Simulation summary

Task: estimate the RPBE result for the (111) surface of ThRe2B2 (space group Fddd) (remark: on (111), with the saddle 0.29 eV below the gas).
Answer: RPBE energy barrier for dissociative chemisorption of N2(g) 0.00 eV